magnesium sesquicarbide (Mg2C3) (C2/m), substitutional P impurity at the C site, on the 4i (0.2, 0, 0.24) site; r2SCAN with HSE06 band edges (remark: further charges may be stable); luminescence band width at 300 K for capture of a hole by the defect with charge -1 0.53 eV
CuBSeS (Cc), substitutional F impurity at the Se site; r2SCAN with HSE06 band edges; luminescence band width at 300 K for capture of a hole by the defect with charge 0 0.37 eV
MgGeTeO6 (P-31c), Ge on Te's site; r2SCAN with HSE06 band edges (remark: further charges may be stable); full width at half maximum of the emission band at 300 K for electron capture at charge -1 0.70 eV
brownmillerite-type dicalcium aluminate, antisite Ca on the Al sublattice, on the 4a site, fractional coordinates 0, 0, 0.49; DFT-HSE06 (remark: further charges may be stable); full width at half maximum of the emission band at 300 K for electron capture at charge 0 0.84 eV
ordered SiSe0.5S1.5 (Cm), substitutional P impurity at the Si site; r2SCAN+rVV10 with HSE06 band edges; full width at half maximum of the emission band at 300 K for electron capture at charge +1 0.44 eV
SiSeS (P21/c), substitutional Al impurity at the Si site; r2SCAN+rVV10 with HSE06 band edges; full width at half maximum of the emission band at 300 K for electron capture at charge 0 0.46 eV
MgGa2SiN4 (I-42m), Li on Mg's site; r2SCAN with HSE06 band edges (remark: further charges may be stable); full width at half maximum of the emission band at 300 K for electron capture at charge 0 0.58 eV
petedunnite (ZnCaSi2O6) (C2/c), substitutional Al impurity at the Si site; r2SCAN with HSE06 band edges; full width at half maximum of the emission band at 300 K for electron capture at charge 0 0.72 eV
PrLiO2 (P21/c), Pr monovacancy; r2SCAN with HSE06 band edges (remark: further charges may be stable); full width at half maximum of the emission band at 300 K for electron capture at charge -2 0.67 eV
TaLi5O5 (C2/m), O monovacancy, on the 4i (0.16, 0, 0.82) site; r2SCAN with HSE06 band edges; luminescence band width at 300 K for capture of a hole by the defect with charge +1 0.74 eV
BeSiAsP (I212121), P vacancy; r2SCAN with HSE06 band edges; luminescence band width at 300 K for capture of a hole by the defect with charge 0 0.26 eV
B1 magnesium selenide, Se monovacancy; r2SCAN with HSE06 band edges (remark: further charges may be stable); luminescence band width at 300 K for capture of a hole by the defect with charge +1 0.47 eV
barium tetratitanate (BaTi4O9) (Pmmn), substitutional N impurity at the O site, at (0.25, 0.6, 0.94) on a 4e lattice site; r2SCAN with HSE06 band edges; full width at half maximum of the emission band at 300 K for electron capture at charge 0 0.72 eV
SrZr4As6O24 (R-3), substitutional Li impurity at the Sr site; r2SCAN with HSE06 band edges; full width at half maximum of the emission band at 300 K for electron capture at charge 0 0.83 eV
Pr4Na5Si4O16F (I-4), Na monovacancy, on the 2a site, fractional coordinates 0, 0, 0; r2SCAN with HSE06 band edges (remark: further charges may be stable); full width at half maximum of the emission band at 300 K for electron capture at charge 0 0.75 eV
4H-silicon carbide, substitutional Fe impurity at the C site, on the 2a site, fractional coordinates 0, 0, 0.19; DFT-HSE06 (remark: further charges may be stable); luminescence band width at 300 K for capture of a hole by the defect with charge 0 0.47 eV
LiSbF6 (R-3), Li vacancy; r2SCAN with HSE06 band edges (remark: further charges may be stable); full width at half maximum of the emission band at 300 K for electron capture at charge 0 0.89 eV
ordered Ga1.75Al0.25O3 (P-1), Al monovacancy; r2SCAN with HSE06 band edges; full width at half maximum of the emission band at 300 K for electron capture at charge -2 0.66 eV
WSc6O12 (R-3), O self-interstitial; r2SCAN with HSE06 band edges; full width at half maximum of the emission band at 300 K for electron capture at charge +1 0.64 eV
Ruddlesden–Popper Ti2Sr3O7 (I4/mmm), substitutional Nb impurity at the Ti site; DD-RSH-CAM; luminescence band width at 300 K for capture of a hole by the defect with charge 0 0.62 eV
gamma-Sr2GeSe4, substitutional Ni impurity at the Ge site; r2SCAN+rVV10 with HSE06 band edges; full width at half maximum of the emission band at 300 K for electron capture at charge 0 0.38 eV
strontium peroxide (SrO2) (C2/c), substitutional Cl impurity at the O site; r2SCAN with HSE06 band edges; full width at half maximum of the emission band at 300 K for electron capture at charge 0 0.66 eV
wolframite-type gallium tantalate, Ta monovacancy; r2SCAN with HSE06 band edges (remark: further charges may be stable); full width at half maximum of the emission band at 300 K for electron capture at charge -4 0.76 eV
rutile (titania), substitutional Pt impurity at the Ti site; DFT-HSE06; full width at half maximum of the emission band at 300 K for electron capture at charge +1 0.61 eV